DFT results

MACE-MPA-0 (machine-learned potential) run on Fe3Si (Fm-3m, cubic) (remark: without LO-TO splitting) finished: highest phonon wavenumber at q = 0 (without LO–TO splitting) = 293 cm^-1
DFT (r2SCAN) run on Al2PtSc6 (P-62m, hexagonal), in the Hf6PtAl2 lattice (remark: without LO-TO splitting) finished: highest phonon wavenumber at q = 0 (without LO–TO splitting) = 296 cm^-1
DFT (r2SCAN) run on Cu3Sn (P63/mmc, hexagonal) (remark: without LO-TO splitting) finished: highest phonon wavenumber at q = 0 (without LO–TO splitting) = 221 cm^-1
DFT (r2SCAN) run on GaRhZr (P-62m, hexagonal) (remark: has imaginary modes; without LO-TO splitting) finished: highest phonon wavenumber at q = 0 (without LO–TO splitting) = 223 cm^-1
DFT (PBEsol) run on AgCdNaS4Sn (I-4, tetragonal) (remark: without LO-TO splitting) finished: highest phonon wavenumber at q = 0 (without LO–TO splitting) = 337 cm^-1
rev-vdW-DF2 run on Ru, [11-20] axis strained uniaxially by +3% (remark: without LO-TO splitting) finished: highest phonon wavenumber at q = 0 (without LO–TO splitting) = 259 cm^-1
CHGNet 0.3.0 (machine-learned potential) run on As5BGa4 (I-4m2, tetragonal), [100] axis strained uniaxially by +1% (remark: without LO-TO splitting) finished: highest phonon wavenumber at q = 0 (without LO–TO splitting) = 364 cm^-1
DFT (r2SCAN) run on ordered Hg0.4Zn0.6S0.6Se0.4 (R3m, rhombohedral) (remark: without LO-TO splitting) finished: highest phonon wavenumber at q = 0 (without LO–TO splitting) = 322 cm^-1